Simulation summary

Formula; Symmetry; Functional; Result
ZnIn₂CrO₆; P1, no. 1; r2SCAN+U; "24 component of the elastic stiffness tensor in Voigt notation -26.2 GPa; 25 component of the elastic stiffness tensor in Voigt notation -13.0 GPa; 26 component of the elastic stiffness tensor in Voigt notation 1.6 GPa; 34 component of the elastic stiffness tensor in Voigt notation -11.8 GPa; 35 component of the elastic stiffness tensor in Voigt notation -10.8 GPa; 36 component of the elastic stiffness tensor in Voigt notation -2.2 GPa"
Sc₇Ir₂Te₂; Imm2, no. 44; r²SCAN; "11 component of the elastic stiffness tensor in Voigt notation 141 GPa; 12 component of the elastic stiffness tensor in Voigt notation 71.9 GPa; 13 component of the elastic stiffness tensor in Voigt notation 65.4 GPa; 22 component of the elastic stiffness tensor in Voigt notation 124 GPa; 23 component of the elastic stiffness tensor in Voigt notation 62.4 GPa; 33 component of the elastic stiffness tensor in Voigt notation 109 GPa"
Ti₃Pd₂Si₃; Cmcm, no. 63; r²SCAN; "11 component of the elastic stiffness tensor in Voigt notation 224 GPa; 12 component of the elastic stiffness tensor in Voigt notation 159 GPa; 13 component of the elastic stiffness tensor in Voigt notation 117 GPa; 22 component of the elastic stiffness tensor in Voigt notation 234 GPa; 23 component of the elastic stiffness tensor in Voigt notation 102 GPa; 33 component of the elastic stiffness tensor in Voigt notation 287 GPa"
Mg5ZnIn; P4/mmm; r²SCAN; "11 component of the elastic stiffness tensor in Voigt notation 75.7 GPa; 12 component of the elastic stiffness tensor in Voigt notation 23.7 GPa; 13 component of the elastic stiffness tensor in Voigt notation 33.0 GPa; 33 component of the elastic stiffness tensor in Voigt notation 58.3 GPa; 44 component of the elastic stiffness tensor in Voigt notation 26.1 GPa; 66 component of the elastic stiffness tensor in Voigt notation 26.4 GPa"
BiMg₂RhO₆; R3, no. 146; r²SCAN; 15 component of the elastic stiffness tensor in Voigt notation 2.4 GPa
Sc₃Ni₂Cu; P-3m1, no. 164; r²SCAN; "11 component of the elastic stiffness tensor in Voigt notation 171 GPa; 12 component of the elastic stiffness tensor in Voigt notation 80.4 GPa; 13 component of the elastic stiffness tensor in Voigt notation 77.4 GPa; 33 component of the elastic stiffness tensor in Voigt notation 173 GPa; 44 component of the elastic stiffness tensor in Voigt notation 43.9 GPa; 14 component of the elastic stiffness tensor in Voigt notation -3.1 GPa"
Cu₂SnS₂; Pm, no. 6; r²SCAN; "44 component of the elastic stiffness tensor in Voigt notation 10.8 GPa; 55 component of the elastic stiffness tensor in Voigt notation 20.5 GPa; 66 component of the elastic stiffness tensor in Voigt notation 9.6 GPa; 15 component of the elastic stiffness tensor in Voigt notation 0.0 GPa; 25 component of the elastic stiffness tensor in Voigt notation -2.4 GPa; 35 component of the elastic stiffness tensor in Voigt notation -4.5 GPa"
Ta₆MoIr; I4/mmm, no. 139; r²SCAN; "11 component of the elastic stiffness tensor in Voigt notation 380 GPa; 12 component of the elastic stiffness tensor in Voigt notation 180 GPa; 13 component of the elastic stiffness tensor in Voigt notation 167 GPa; 33 component of the elastic stiffness tensor in Voigt notation 344 GPa; 44 component of the elastic stiffness tensor in Voigt notation 116 GPa; 66 component of the elastic stiffness tensor in Voigt notation 103 GPa"
Y3Mg3PdCuGa; P-6; r²SCAN; "11 component of the elastic stiffness tensor in Voigt notation 91.1 GPa; 12 component of the elastic stiffness tensor in Voigt notation 43.5 GPa; 13 component of the elastic stiffness tensor in Voigt notation 62.1 GPa; 33 component of the elastic stiffness tensor in Voigt notation 85.4 GPa; 44 component of the elastic stiffness tensor in Voigt notation 44.4 GPa"
Zr₄O₅N₂; P1, no. 1; r²SCAN; "11 component of the elastic stiffness tensor in Voigt notation 356 GPa; 12 component of the elastic stiffness tensor in Voigt notation 164 GPa; 13 component of the elastic stiffness tensor in Voigt notation 158 GPa; 22 component of the elastic stiffness tensor in Voigt notation 375 GPa; 23 component of the elastic stiffness tensor in Voigt notation 136 GPa; 33 component of the elastic stiffness tensor in Voigt notation 369 GPa"
C₉H₂₀LiN₃O₂S; P-1, no. 2; r2SCAN+rVV10; "11 component of the elastic stiffness tensor in Voigt notation 12.4 GPa; 12 component of the elastic stiffness tensor in Voigt notation 8.9 GPa; 13 component of the elastic stiffness tensor in Voigt notation 7.0 GPa; 22 component of the elastic stiffness tensor in Voigt notation 17.9 GPa; 23 component of the elastic stiffness tensor in Voigt notation 6.3 GPa; 33 component of the elastic stiffness tensor in Voigt notation 15.3 GPa"
Y₈CAs₃Se₄; R-3m, no. 166; r²SCAN; "11 component of the elastic stiffness tensor in Voigt notation 161 GPa; 12 component of the elastic stiffness tensor in Voigt notation 42.9 GPa; 13 component of the elastic stiffness tensor in Voigt notation 54.2 GPa; 33 component of the elastic stiffness tensor in Voigt notation 141 GPa; 44 component of the elastic stiffness tensor in Voigt notation 67.4 GPa; 14 component of the elastic stiffness tensor in Voigt notation -17.3 GPa"
SrCaRu; C2/m, no. 12; r2SCAN+rVV10; "44 component of the elastic stiffness tensor in Voigt notation 17.1 GPa; 55 component of the elastic stiffness tensor in Voigt notation 13.8 GPa; 66 component of the elastic stiffness tensor in Voigt notation 9.1 GPa; 15 component of the elastic stiffness tensor in Voigt notation 3.9 GPa; 25 component of the elastic stiffness tensor in Voigt notation -3.3 GPa; 35 component of the elastic stiffness tensor in Voigt notation -2.8 GPa"
HfNbSi₂As₂; P4mm, no. 99; r²SCAN; "11 component of the elastic stiffness tensor in Voigt notation 266 GPa; 12 component of the elastic stiffness tensor in Voigt notation 87.2 GPa; 13 component of the elastic stiffness tensor in Voigt notation 76.7 GPa; 33 component of the elastic stiffness tensor in Voigt notation 301 GPa; 44 component of the elastic stiffness tensor in Voigt notation 76.3 GPa; 66 component of the elastic stiffness tensor in Voigt notation 142 GPa"
NiAl₂O₄; Imma, no. 74; r2SCAN+U; "44 component of the elastic stiffness tensor in Voigt notation 149 GPa; 55 component of the elastic stiffness tensor in Voigt notation 137 GPa; 66 component of the elastic stiffness tensor in Voigt notation 87.4 GPa"
Mg₁₈Al₁₁; Cm, no. 8; r²SCAN; "44 component of the elastic stiffness tensor in Voigt notation 38.0 GPa; 55 component of the elastic stiffness tensor in Voigt notation 21.5 GPa; 66 component of the elastic stiffness tensor in Voigt notation 20.4 GPa; 15 component of the elastic stiffness tensor in Voigt notation -1.6 GPa; 25 component of the elastic stiffness tensor in Voigt notation -1.1 GPa; 35 component of the elastic stiffness tensor in Voigt notation 1.6 GPa"
CaMgGe; Pnma, no. 62; r²SCAN; "44 component of the elastic stiffness tensor in Voigt notation 50.6 GPa; 55 component of the elastic stiffness tensor in Voigt notation 40.8 GPa; 66 component of the elastic stiffness tensor in Voigt notation 44.1 GPa"
AgAu₁₄Al; P4/mmm, no. 123; r²SCAN; "11 component of the elastic stiffness tensor in Voigt notation 177 GPa; 12 component of the elastic stiffness tensor in Voigt notation 130 GPa; 13 component of the elastic stiffness tensor in Voigt notation 145 GPa; 33 component of the elastic stiffness tensor in Voigt notation 163 GPa; 44 component of the elastic stiffness tensor in Voigt notation 25.8 GPa; 66 component of the elastic stiffness tensor in Voigt notation 8.8 GPa"
MgMn₄Rh₅; P4/mmm, no. 123; r²SCAN; "11 component of the elastic stiffness tensor in Voigt notation 260 GPa; 12 component of the elastic stiffness tensor in Voigt notation 135 GPa; 13 component of the elastic stiffness tensor in Voigt notation 118 GPa; 33 component of the elastic stiffness tensor in Voigt notation 248 GPa; 44 component of the elastic stiffness tensor in Voigt notation 99.1 GPa; 66 component of the elastic stiffness tensor in Voigt notation 98.7 GPa"
Ca₂Au₄Zn₃Ga; P-4m2, no. 115; r²SCAN; "11 component of the elastic stiffness tensor in Voigt notation 87.7 GPa; 12 component of the elastic stiffness tensor in Voigt notation 68.2 GPa; 13 component of the elastic stiffness tensor in Voigt notation 85.5 GPa; 33 component of the elastic stiffness tensor in Voigt notation 95.4 GPa; 44 component of the elastic stiffness tensor in Voigt notation 16.6 GPa; 66 component of the elastic stiffness tensor in Voigt notation 11.0 GPa"
HfNbNiSi2; C2/m; r²SCAN; "11 component of the elastic stiffness tensor in Voigt notation 343 GPa; 12 component of the elastic stiffness tensor in Voigt notation 137 GPa; 13 component of the elastic stiffness tensor in Voigt notation 108 GPa; 22 component of the elastic stiffness tensor in Voigt notation 288 GPa; 23 component of the elastic stiffness tensor in Voigt notation 148 GPa; 33 component of the elastic stiffness tensor in Voigt notation 325 GPa"
SrGe2B2O8; Pnma; r²SCAN; "11 component of the elastic stiffness tensor in Voigt notation 115 GPa; 12 component of the elastic stiffness tensor in Voigt notation 81.0 GPa; 13 component of the elastic stiffness tensor in Voigt notation 47.3 GPa; 22 component of the elastic stiffness tensor in Voigt notation 205 GPa; 23 component of the elastic stiffness tensor in Voigt notation 57.1 GPa; 33 component of the elastic stiffness tensor in Voigt notation 197 GPa"
Sc₄Mn₃Al₁₆; P4/mmm, no. 123; r²SCAN; "11 component of the elastic stiffness tensor in Voigt notation 148 GPa; 12 component of the elastic stiffness tensor in Voigt notation 54.5 GPa; 13 component of the elastic stiffness tensor in Voigt notation 59.5 GPa; 33 component of the elastic stiffness tensor in Voigt notation 158 GPa; 44 component of the elastic stiffness tensor in Voigt notation 51.1 GPa; 66 component of the elastic stiffness tensor in Voigt notation 78.1 GPa"
NaSc₃(H₂PO₃)₆(HPO₃)₂; P-1, no. 2; r²SCAN; "24 component of the elastic stiffness tensor in Voigt notation 15.7 GPa; 25 component of the elastic stiffness tensor in Voigt notation -3.6 GPa; 26 component of the elastic stiffness tensor in Voigt notation -7.2 GPa; 34 component of the elastic stiffness tensor in Voigt notation 1.5 GPa; 35 component of the elastic stiffness tensor in Voigt notation 8.0 GPa; 36 component of the elastic stiffness tensor in Voigt notation -4.6 GPa"